SbGa3Se4TeS in Cm, monoclinic by PET-MAD-S 1.6 (machine-learned potential) (remark: doubtful: the cell and its end members may not have kept one structure) => energy of mixing from SbGa3Se4Te2 and SbGa3Se4S2 in the Cm structure 22.35 meV/atom